[r²SCAN+U] F7 O5 V4 (P1, No. 1): volume = 12 Å³ per atom
[r²SCAN+rVV10] Al1 Se8 Ta4 (F-43m, No. 216): density = 8.19 g/cm³, energy above competing phases = -17 meV/atom, cohesive energy = 5.41 eV/atom, states at Fermi level = 0.53 per eV per atom
[DFT (r2SCAN)] Nb2 Ta1 Ti5 (Cm, No. 8): plasma frequency = 4.02 eV, rms Fermi velocity = 2.99 ×10⁵ m/s, resistivity times mean free path = 9.62 ×10⁻¹⁶ Ω m², lowest plasma frequency = 3.92 eV, highest plasma frequency = 4.15 eV, resistivity times mean free path along best axis = 9.01 ×10⁻¹⁶ Ω m²
[DFT (r2SCAN)] Ba1 Br1 F5 Pb2 (P4/nmm, No. 129), at 300 K: lattice thermal conductivity = 0.94 W/(m K), isotopically pure lattice thermal conductivity = 0.95 W/(m K), lattice thermal conductivity in 100 nm grains = 0.87 W/(m K), lattice thermal diffusivity = 0.47 mm²/s, isochoric heat capacity = 2.02 MJ/(m³ K), heat capacity weighted anharmonic linewidth percent of frequency = 7.2
[DFT (r2SCAN)] Ir1 Zn5 Zr6 (Cmmm, No. 65): permittivity at 633 nm (ε1) = 2.6, permittivity at 633 nm (ε2) = 25
[DFT (r2SCAN)] Cu2 Pd1 Pt1 (P4/mmm, No. 123): interband ε2 (0.5 eV) = 43, interband ε2 (0.75 eV) = 31, interband ε2 (1 eV) = 25, interband ε2 (1.25 eV) = 24, interband ε2 (1.5 eV) = 22, interband ε2 (2 eV) = 20
[r²SCAN+rVV10 with HSE06 band edges] KNaTe (Pnma), interstitial H, in the growth that favours it most: formation energy with Fermi level in mid gap = 2.09 eV
[r²SCAN with HSE06 band edges] CaMgSi (Pnma), Si vacancy, in the growth that favours it most (remark: further charges may be stable): formation energy with Fermi level in mid gap = 1.40 eV
[r²SCAN+SOC] C1 Mg1 Mo1 Ti1 (P63mc, No. 186): energy of formation = -0.3 eV per atom
[hybrid DFT (HSE06)] Cs2NaCdBiTe (Pmc21): calculated band gap = 1.0 eV
[DFT (r2SCAN)] La8Mg3Co2 (C2/m): volume = 30 Å³ per atom
[DFT (r2SCAN)] Ag1 Mg3 Rh2 (Cmmm, No. 65): field gradient Vzz (Rh) = -1.30 ×10²¹ V/m², field gradient's asymmetry (Rh) = 0.74, field gradient Vzz (Ag) = 10.8 ×10²¹ V/m², field gradient's asymmetry (Ag) = 0.06
[r²SCAN+rVV10] Bi1 Ca1 Pd1 (F-43m, No. 216): nearest neighbours (Ca–Pd) = 2.91 Å, nearest neighbours (Pd–Bi) = 2.91 Å
[r²SCAN+rVV10] AgSn2Se3 (Immm), (010) surface: surface energy = 0.4 J/m²
[DFT (r2SCAN)] Al1 Ge3 Mo12 (Pmmm, No. 47): interband ε2 (0.5 eV) = 79, interband ε2 (0.75 eV) = 45, interband ε2 (1 eV) = 37, interband ε2 (1.25 eV) = 27, interband ε2 (1.5 eV) = 32, interband ε2 (2 eV) = 32
[DFT (r2SCAN)] Cs1 K1 N2 O6 (C2/c, No. 15): calculated band gap = 3.7 eV
[r²SCAN+rVV10] Ba1 S4 Si1 Sr1 (10-1) surface (P21/m, No. 11), terminated by Sr over S, from the bulk band edges: surface electron affinity = 1.4 eV
[DFT (r2SCAN)] La2AuZnGe2 (Pmm2): mean Bader charge (La) = 1.59 e, mean Bader charge (Au) = -1.16 e, mean Bader charge (Zn) = -0.33 e, mean Bader charge (Ge) = -0.84 e
[DFT (r2SCAN)] Y2Pt3CuSi4 (P-4m2): interband ε2 (0.5 eV) = 44, interband ε2 (0.75 eV) = 28, interband ε2 (1 eV) = 23, interband ε2 (1.25 eV) = 21, interband ε2 (1.5 eV) = 18, interband ε2 (2 eV) = 9.5
[DFT (r2SCAN)] MgNiRuGa (Pmmm): elastic constant (C11) = 238 GPa, elastic constant (C12) = 135 GPa, elastic constant (C13) = 105 GPa, elastic constant (C22) = 294 GPa, elastic constant (C23) = 83.4 GPa, elastic constant (C33) = 254 GPa
[HSE12s] dhcp palladium (P63/mmc, No. 194), +0.8% uniaxial strain along [11-20]: calculated band gap = 0.0 eV [measured: unstrained Pd (Fm-3m): band gap 0 eV (a metal, no gap)]
[r²SCAN+U] TiVO3 (R3c): free path beyond which half of the heat is carried at 300 K by the Boltzmann equation in r2SCAN+U = 35.7 nm, share of the heat-carrying phonons' scattering that is by four-phonon collisions at 300 K by the Boltzmann equation in r2SCAN+U = 3.3 %, rise in the lattice thermal conductivity in r2SCAN+U at 300 K with one isotope of each element = 0.5 %
[r²SCAN+rVV10] In2 P4 Sr3 (C2/c, No. 15): elastic constant (C11) = 98.1 GPa, elastic constant (C12) = 24.9 GPa, elastic constant (C13) = 38.2 GPa, elastic constant (C22) = 120 GPa, elastic constant (C23) = 29.1 GPa, elastic constant (C33) = 71.1 GPa
[r²SCAN+rVV10] Ge1 Na4 P4 Sr2 (Cc, No. 9): electrons per atom (filled shells, Ge 4s) = 1.3, band centre from the valence band top (filled shells, Ge 4s) = -9.38 eV, electrons per atom (filled shells, Ge 4p) = 2.6, electrons per atom (filled shells, P 3p) = 4.5, band centre from the valence band top (filled shells, P 3p) = -1.38 eV
[PET-MAD-S 1.6 (machine-learned potential)] Ba1 Bi1 Li2 P1 (I4mm, No. 107): elastic constant C44 = 34.15 GPa, Poisson's ratio (Hill average) = 0.168, longitudinal speed of sound in a polycrystal = 3.804 km/s, transverse speed of sound in a polycrystal = 2.403 km/s, elastic Debye temperature = 271.4 K
[r²SCAN+rVV10] α-W(111) covered by cubic SrMg(111): work of separation = 2.70 J/m², shortest distance across = 2.67 Å, contact potential = -1.28 eV
[DD-RSH-CAM] 4H-germanium, Ga_Ge, site 4f at 1/3 2/3 0.16: transition level above valence band (0/-1) = 0.02 eV, transition level below conduction band (0/-1) = 0.49 eV [measured: Ge (Fd-3m): defect level above the valence band 0.01 eV (for Ga, acceptor); Ge (diamond, Fd-3m): defect level above the valence band 0.0108 eV (for Ga, acceptor, substitutional)]
[DFT (r2SCAN)] Cu1 Ir2 Ta1 (I4/mmm, No. 139): colour CIELAB (L*) = 75, colour CIELAB (a*) = 7, colour CIELAB (b*) = -4, colour CIELAB (C*) = 8
[DFT (r2SCAN)] orthorhombic SrSnO3 (Pnma): elastic constant (C44) = 89.2 GPa, elastic constant (C55) = 81.1 GPa, elastic constant (C66) = 95.9 GPa
[DFT (r2SCAN)] Ni4 P4 V5 (I4/m, No. 87): mean Bader basin volume (V) = 9.9 Å³, mean Bader basin volume (Ni) = 10.4 Å³, mean Bader basin volume (P) = 14.9 Å³
[a dielectric-dependent hybrid + SOC] junction between SrHfO3 and KTaO3, strained to KTaO3 (001) (remark: this method failed a lab check: barrier for electrons): electron barrier from the first layer into the second = -2.366 eV
[hybrid DFT (HSE06)] Ag1 I1 Te3 (Pmna, No. 53), Se_Te (3-fold site), 1 in 24 (remark: doubtful: it includes the strain energy of another functional's geometry): substitution energy = 0.0 eV